Simulation summary

ordered Ga0.75Al0.25N (space group P3m1) by GFN1-xTB (tight binding) => unit cell volume (8 atoms) 102.5 Å³
Ba2SrMoO6 (space group Fm-3m) by DFT-PBEsol => unit-cell volume 625.5 Å³, number of formula units Z 4
InAlMoO6 (space group Pbcn) by r²SCANh => conventional cell volume (36 atoms) 382.3 Å³, volume per atom 10.62 Å³
IrGe (space group Pnma) by DFT-r2SCAN => volume of the unit cell 125.3 Å³, number of formula units Z 4, volume per atom 15.66 Å³
CaZnGeSb2 (space group P-6m2) by r²SCAN+rVV10 => unit cell volume (Z = 2) 284.6 Å³
MnAl2Pb3 (space group R-3c) by DFT-PBE => unit cell volume (hexagonal axes, Z = 6) 891.7 Å³
Zn4Se2STe (space group Pm) by DFT-HSE06 => cell volume V 189.8 Å³, number of formula units Z 1, volume per atom 23.73 Å³
Ge5Si (space group P-3m1) by PET-MAD-S 1.6 (machine-learned potential) => volume of the unit cell (Z = 2) 268.9 Å³, volume per atom 22.41 Å³
HfMgTi2P2 (space group I4mm) by DFT-PBEsol => unit cell volume 190.8 Å³, number of formula units Z 2
AgTiF5 (space group Immm) by DFT-r2SCAN => volume of the unit cell 220.6 Å³, number of formula units Z 2, volume per atom 15.76 Å³
NiMnVO5 (space group C2/c) by DFT-r2SCAN => volume of the unit cell (32 atoms) 373.1 Å³, volume per atom 11.66 Å³
ordered Ge1.5Si1.5N4 (space group R-3m) by PET-OMAD-S+D3(BJ) (machine-learned potential) => conventional cell volume (hexagonal axes, 42 atoms) 374.6 Å³
Nb4C2AsP (space group P-6m2) by DFT-r2SCAN => unit-cell volume 112.1 Å³, number of formula units Z 1
Pt5Sn (space group C2/m) by DFT-PBEsol => unit cell volume (12 atoms) 188.8 Å³
MgAgCu2 (space group I4/mmm) by HISS+SOC => unit cell volume (8 atoms) 120.1 Å³
Sr2Ag (space group I4/mcm) by DFT-PBEsol => cell volume V (Z = 4) 433.3 Å³
SrBPF10 (space group P-62m) by DFT-PBE => volume of the conventional unit cell 537.3 Å³, number of atoms in the cell 39
HfGeZrTiO8 (space group P2) by r²SCAN+D3(BJ) => volume of the unit cell (Z = 1) 149.1 Å³, volume per atom 12.43 Å³
LuCuBi2 (space group P4/nmm) by DFT-r2SCAN => cell volume (8 atoms) 191.0 Å³
D019 Ti3Sn (space group P63/mmc) by DFT-PBEsol => cell volume 138.9 Å³, number of atoms in the cell 8
ZrSnSe4 (space group Imm2) by DFT (LDA) => cell volume V 278.0 Å³, number of atoms in the cell 12, volume per atom 23.16 Å³
Cu4Mg2SiGeS8 (space group Amm2) by DFT-r2SCAN => cell volume 604.1 Å³, number of formula units Z 2
Fe8Co16Sn7B (space group Fm-3m) by DFT-r2SCAN => cell volume (128 atoms) 1633 Å³, volume per atom 12.76 Å³
SiO2 (space group C222_1) by DFT (LDA) => volume of the unit cell 350.9 Å³, number of atoms in the cell 24